Formula, Space group, Functional, Result
MoCu3Co2, P-6m2, DFT-PBEsol, unit cell volume (6 atoms) 71.76 Å³; volume per atom 11.96 Å³
MnP-type NiGe, -, DFT-PBEsol, unit cell volume (8 atoms) 104.9 Å³
Au4Ag, I4/mmm, DFT-PBEsol, unit cell volume (10 atoms) 169.1 Å³
Fe4Pt, I4/m, DFT-PBEsol, unit cell volume 121.1 Å³; number of atoms in the cell 10
ordered Ga0.5Al0.5N, Pmc21, DFT (r2SCAN), unit cell volume (8 atoms) 87.12 Å³; volume per atom 10.89 Å³
Cs4TlBr5, I4, DFT (r2SCAN), unit cell volume 933.0 Å³; number of formula units Z 2
FeCo4, I4/m, DFT (r2SCAN), unit cell volume (Z = 2) 111.4 Å³; volume per atom 11.14 Å³
Ga3P2As, Pmn21, DFT (LDA), unit cell volume (12 atoms) 249.5 Å³; volume per atom 20.79 Å³